CuGaSi2O6 [R3] was studied in SevenNet-l3i5 (machine-learned potential), where its unit cell volume (hexagonal axes, Z = 3) equals 272.1 Å³ and its volume per atom equals 9.070 Å³. orthorhombic RuNi₂Si₆ [Immm, no. 71] was studied in PET-OMat-S (machine-learned potential), where its unit cell volume (18 atoms) equals 250.4 Å³. trigonal RbCuGa₂Cl₈ [P-3, no. 147] was studied in r2SCAN+rVV10, where its cell volume V equals 296.8 Å³, its number of atoms in the cell equals 12 and its volume per atom equals 24.73 Å³. Ca2Tb3Si3 [P63/mcm] was studied in PBEsol, where its volume of the unit cell (16 atoms) equals 394.9 Å³. Within HSE06, GaAlIn2NAs3 [Pmm2] is found to have a unit cell volume of 175.7 Å³ and a number of formula units Z of 1. monoclinic In₃Ga₃As₂P₄ [Cm, no. 8] was studied in PBEsol, where its unit cell volume (Z = 2) equals 565.6 Å³. cubic Nb₄C₃N [Pm-3m, no. 221] was studied in PBE, where its unit-cell volume (8 atoms) equals 89.15 Å³. monoclinic Mo₂Sn₃Te₁₀ [C2/m, no. 12] was studied in MACE-MPA-0 (machine-learned potential) (remark: doubtful: it relaxed to a cell whose proportions differ from the given one's by over 8%), where its unit cell volume equals 909.6 Å³ and its number of atoms in the cell equals 30. CdZn3S3Te [R3m] was studied in LDA, where its cell volume (hexagonal axes) equals 535.5 Å³, its number of formula units Z equals 3 and its volume per atom equals 22.31 Å³. monoclinic Si₂TeO₃ [C2, no. 5] was studied in PBE, where its conventional cell volume equals 240.3 Å³ and its number of atoms in the cell equals 12. Within r2SCAN+rVV10, triclinic GdAg₁₄Cd₆GaSn₆Te₁₄Se₁₄ [P1, no. 1] is found to have a volume of the conventional unit cell of 1679 Å³ and a number of formula units Z of 1. Within PBEsol, cubic PbMo₂O₆ [Fm-3m, no. 225] is found to have a volume of the unit cell (36 atoms) of 466.6 Å³.